Ca4MgAg (space group P4/mmm)
functional: MACE-MPA-0 (machine-learned potential)
formation energy: -0.14 eV/atom

Na₂PaSe₃ (space group C2/m)
functional: r2SCAN+rVV10
formation energy: -1.58 eV/atom

Ga₄NAs₃ (space group Cm)
functional: PET-OMAD-S (machine-learned potential)
formation energy: -0.22 eV/atom

ZnMnCr₄Te₈ (space group F4̄3m)
functional: r2SCAN+rVV10
formation energy: -0.49 eV/atom

BaAg₁₂ (space group I4/mmm)
functional: r2SCAN
formation energy: -0.06 eV/atom

ordered Mg₀.₅Zn₀.₅Te₀.₅S₀.₅ (space group P3m1)
functional: r2SCAN+rVV10
formation energy: -1.04 eV/atom

calcium magnesium oxide (space group Pmn2₁)
functional: r2SCAN
formation energy: -3.02 eV/atom

Cs₂InV₂F₇ (space group I4/mmm)
functional: r2SCAN+U
formation energy: -2.80 eV/atom